Calculated properties

ZrPdGe (Pnma) / r2SCAN / volume of the conventional unit cell 205.6 Å³ / number of formula units Z 4